First-principles data

Crystal	Symmetry	Theory	Phonon entropy S$_{ph}$(50 K) [J/(mol K)]	Phonon entropy S$_{ph}$(100 K) [J/(mol K)]	Phonon entropy S$_{ph}$(200 K) [J/(mol K)]	Phonon entropy S$_{ph}$(298 K) [J/(mol K)]	Phonon entropy S$_{ph}$(600 K) [J/(mol K)]	Phonon entropy S$_{ph}$(1000 K) [J/(mol K)]	measured
tetragonal Pt$_{2}$BaS$_{3}$	P4$_{1}$2$_{1}$2, #92	r2SCAN meta-GGA	33.6	81.0	153.0	204.6	303.6	378.6	-
monticellite (MgCaSiO$_{4}$)	Pnma, #62	r2SCAN meta-GGA	2.8	18.9	64.4	107.1	205.1	288.4	standard entropy = 109.5 J/(mol K) (monticellite, 298 K)
trigonal ordered ZnSe$_{0.8}$S$_{0.2}$	P3m1, #156	r2SCAN meta-GGA	9.0	25.2	51.8	70.0	103.6	129.0	-
IrF4	Fdd2	r2SCAN meta-GGA	12.5	36.5	82.5	119.0	196.0	257.0	-
trigonal SnBi$_{4}$Te$_{7}$	P$\bar{3}$m1, #164	r²SCAN+rVV10	132	293	486	604	811	964	-
orthorhombic BaH$_{2}$	Pnma, #62	r2SCAN meta-GGA	9.9	23.4	42.0	57.9	96.9	131.4	standard entropy = 63 J/(mol K) (298 K)
rhombohedral ordered Mg$_{2}$Sn$_{0.5}$Ge$_{0.5}$	R$\bar{3}$m, #166	r2SCAN meta-GGA	8.1	29.1	67.8	94.5	144.9	182.7	-
Cs2RbAs2Cl9	P-3m1	r²SCAN+rVV10	115	265	470	602	840	1018	-
MnP-type PdGe	-	r2SCAN meta-GGA	7.2	25.2	53.4	72.0	106.0	131.4	-
hexagonal Zn$_{5}$Sr	P6/mmm, #191	r2SCAN meta-GGA	30.6	94.2	183.6	240.6	343.8	419.4	-
orthorhombic FeY$_{2}$C$_{4}$	Ibam, #72	r2SCAN meta-GGA	6.3	28.7	79.1	123.2	221.9	304.5	-
rhombohedral CrP$_{2}$Se$_{6}$	R3, #146	r²SCAN+rVV10	45.0	119.7	233.1	311.4	459.9	573.3	-
monoclinic KSbCl$_{6}$	C2/c, #15	r²SCAN+rVV10	52.8	122.4	228.0	300.0	434.4	535.2	-
tetragonal MnKP	P4/nmm, #129	r2SCAN meta-GGA	7.8	30.0	68.7	95.7	146.1	183.9	-
UH12C8O6	P-1	r²SCAN+rVV10	30	92	202	294	529	772	-
rhombohedral SiO$_{2}$	R$\bar{3}$, #148	r2SCAN meta-GGA	3.9	11.4	28.2	43.5	81.0	114.9	SiO2 (quartz, P3121): standard entropy = 41.5 J/(mol K) (298 K)